Simulation summary

Within r2SCAN+U, Fe2 Ge3 O8 in C2/m, no. 12 is found to have an average Bader charge of Fe of 1.50 e, an average Bader charge of Ge of 2.51 e and an average Bader charge of O of -1.32 e. Within r²SCAN, Mn1 Zr3 in Cmcm, no. 63 is found to have an average Bader charge of Zr of 0.47 e and an average Bader charge of Mn of -1.40 e. Ni3 O16 P4 Ti1 in Pm, no. 6 was studied in r2SCAN+U, where its average Bader charge of Ni equals 1.51 e, its average Bader charge of Ti equals 2.45 e, its average Bader charge of P equals 3.87 e and its average Bader charge of O equals -1.40 e. Within r2SCAN+rVV10, Bi4 Br2 Ir1 in C2/m, no. 12 is found to have an average Bader charge of Ir of -1.01 e, an average Bader charge of Bi of 0.56 e and an average Bader charge of Br of -0.61 e. Cl18 Cs1 Lu1 Nb6 in P-31c, no. 163 was studied in r²SCAN, where its average Bader charge of Cs equals 0.92 e, its average Bader charge of Lu equals 2.16 e, its average Bader charge of Nb equals 1.39 e and its average Bader charge of Cl equals -0.64 e. Mn1 Te2 Zn1 in P-4m2, no. 115 was studied in r2SCAN+rVV10, where its average Bader charge of Zn equals 0.61 e, its average Bader charge of Mn equals 0.95 e and its average Bader charge of Te equals -0.78 e. V5Co in Cmmm was studied in r²SCAN, where its average Bader charge of V equals 0.24 e and its average Bader charge of Co equals -1.20 e. Sc6MgFe2 in Immm was studied in r²SCAN, where its average Bader charge of Sc equals 1.01 e, its average Bader charge of Mg equals -1.16 e and its average Bader charge of Fe equals -2.44 e.